{"compound": "Ni5B2", "space_group": "C2/c", "method": "r2SCAN", "formation energy per atom [eV/atom]": -0.26}
{"compound": "C24H30Cd2N2O10", "space_group": "P-1", "method": "r²SCAN+rVV10", "elastic tensor component C45 [GPa]": 0.2, "elastic tensor component C46 [GPa]": -1.2, "elastic tensor component C56 [GPa]": -1.3}
{"compound": "PuRb6O6", "space_group": "R-3", "method": "r²SCAN+U", "energy above the convex hull [meV atom⁻¹]": 0.0, "mass per unit volume [g/cm³]": 5.06}
{"compound": "Ag2ZnSiTe4", "space_group": "I-42m", "method": "r²SCAN+rVV10", "hole eff. mass (ab plane) [m_0]": 0.48, "effective hole mass along the crystallographic c axis [m_0]": 0.48}
{"compound": "Li2SO4", "space_group": "Cmcm", "method": "r2SCAN", "slope of Eg versus pressure [meV/GPa]": 87.2, "calculated band gap volume deformation potential [eV]": -5.39, "calculated direct-gap volume deformation potential aV [eV]": -5.98, "bulk modulus B [GPa]": 61.8, "experiment": "Li2SO4 (fcc, Fm-3m): bulk modulus = 19.7 GPa (single crystal, 920 K, calculated from measured elastic constants, Brillouin scattering)"}
{"compound": "ZnScSi", "space_group": "P63/mmc", "method": "r2SCAN", "Sc 3d projected DOS at the Fermi level (states/eV per Sc atom)": 0.35, "Zn 3d projected DOS at the Fermi level (states/eV per Zn atom)": 0.008, "Si 3p projected DOS at the Fermi level (states/eV per Si atom)": 0.092}
{"compound": "In10Ag2Ba", "space_group": "Fmmm", "method": "r2SCAN", "elastic tensor component C44 [GPa]": 12.3, "elastic tensor component C55 [GPa]": 5.7, "elastic tensor component C66 [GPa]": 18.7}
{"compound": "CuNbO3", "space_group": "R-3c", "method": "r2SCAN", "remark": "has imaginary modes", "optical permittivity ε_opt": 12.0, "real part of the refractive index": 3.47, "birefringence δ": 0.051, "reflectance R (hν < Eg)": 0.305, "electronic polarizability αe [Å³ per formula unit]": 10.3, "wavenumber of the highest-lying longitudinal polar phonon [cm^-1]": 662}
{"compound": "Al2MgO4 spinel", "space_group": "Fd-3m", "system": "nitrogen atom occupying an oxygen lattice site (N_{O})", "method": "HSE06", "ZPL (e⁻ capture at q = 0) [eV]": 4.44, "lattice reorganization energy λ (e⁻ capture, initial q = 0) [eV]": 1.55, "mean phonon energy ħω for electron capture at q = 0 [meV]": 79, "HR factor S, lower limit (e⁻ capture, charge state 0)": 19.6, "classical energy barrier to non-radiative electron capture by the defect in charge state 0 [eV]": 1.34, "PL peak position for radiative electron capture by the 0 charge state [eV]": 2.88}
{"compound": "AlCa3P3", "space_group": "P21/c", "method": "r2SCAN", "zz component of the Al electric-field-gradient tensor in its principal axis system [×10²¹ V/m²]": 2.01, "η of the EFG at Al": 0.44, "magnitude of the Al quadrupole coupling constant [MHz]": 7.13, "frequency of the uppermost Al NQR line [MHz]": 2.07}
{"compound": "GaScIn2N4", "space_group": "C2/m", "method": "DD-r²SCANH", "calculated band-gap energy [eV]": 2.08}
{"compound": "BaZn2AlSi", "space_group": "Imm2", "method": "r2SCAN", "zz component of the Ba electric-field-gradient tensor in its principal axis system [×10²¹ V/m²]": 4.58, "η of the EFG at Ba": 0.07, "magnitude of the Ba quadrupole coupling constant [MHz]": 26.1, "frequency of the uppermost Ba NQR line [MHz]": 13.1, "zz component of the Al electric-field-gradient tensor in its principal axis system [×10²¹ V/m²]": -2.16, "η of the EFG at Al": 0.01}
{"compound": "Ga2Cu4LaCa2", "space_group": "C2/m", "method": "r2SCAN", "bare intraband plasma frequency ħω_p [eV]": 3.58, "lowest bare plasma energy over all polarisations [eV]": 2.81, "lowest-energy plasmon [eV]": 12.06, "LSPR quality factor −ε′/ε″ (λ = 633 nm)": 0.74, "fraction of incident sunlight absorbed by an opaque specimen [%]": 36, "visible light transmittance of a 10 nm film [%]": 36}
{"compound": "Lu2Si2O7", "space_group": "C2/m", "system": "aluminum atom occupying a silicon lattice site (Al_{Si})", "method": "r²SCAN with HSE06 band edges", "ZPL (e⁻ capture at q = 0) [eV]": 5.19, "lattice reorganization energy λ (e⁻ capture, initial q = 0) [eV]": 0.89, "mean phonon energy ħω for electron capture at q = 0 [meV]": 63, "HR factor S, lower limit (e⁻ capture, charge state 0)": 14.0, "classical energy barrier to non-radiative electron capture by the defect in charge state 0 [eV]": 5.18, "PL peak position for radiative electron capture by the 0 charge state [eV]": 4.30}
{"compound": "Pt2YbB", "space_group": "P6222", "method": "r2SCAN", "net magnetization [T]": 0.028, "spin polarization at EF [%]": -26}
{"compound": "CuGe10MoTe8Se4", "space_group": "P3m1", "method": "r²SCAN+rVV10", "bulk modulus B0 [GPa]": 42}